First-principles data

## tetragonal GeIn₂MgN₄ (I4̄2m)
BLYP results
cell volume (16 atoms): 236.4 Å³

## monoclinic CoO₃Sb (P2₁)
r²SCAN+U+rVV10 results
cell volume (Z = 4): 236.8 Å³
volume per atom: 11.84 Å³

## monoclinic Ag₂In₂Se₃Te (C2)
r²SCAN+rVV10 results
cell volume: 464.3 Å³
number of formula units Z: 2
volume per atom: 29.02 Å³

## orthorhombic palladium iridium telluride PdIrTe₃ (Cmc2₁)
BEEF-vdW results
cell volume: 486.7 Å³
number of formula units Z: 4
volume per atom: 24.33 Å³

## monoclinic tantalum bismuth phosphide Ta₇BiP (C2/m)
r²SCAN+rVV10 results
cell volume: 689.8 Å³
number of formula units Z: 4

## trigonal Ge₅Si₃Sn₂ (P3m1)
SevenNet-0 (machine-learned potential) results
cell volume: 247.6 Å³
number of formula units Z: 1
volume per atom: 24.76 Å³

## rhombohedral RuRh₂ intermetallic (R3̄m)
r2SCAN meta-GGA results
cell volume (hexagonal axes, Z = 6): 245.9 Å³
volume per atom: 13.66 Å³

## hexagonal calcium magnesium platinum arsenide CaMgPt₂As₂ (P6₃/mmc)
DFT (PBE) results
cell volume (12 atoms): 234.4 Å³

## orthorhombic IMoPZr (Pmm2)
DFT-LDA results
cell volume: 82.37 Å³
number of atoms in the cell: 4
volume per atom: 20.59 Å³

## tetragonal silver aluminum thallium sulfide Ag₂AlTlS₄ (I4̄)
DFT (PBEsol) results
cell volume (16 atoms): 363.4 Å³

## rhombohedral Pt₃Zn₄ intermetallic (R3̄m)
r2SCAN meta-GGA results
cell volume (hexagonal axes): 322.1 Å³
number of formula units Z: 3

## tetragonal CoGeNi₂PtSi (P4mm)
r2SCAN meta-GGA results
cell volume (Z = 1): 73.86 Å³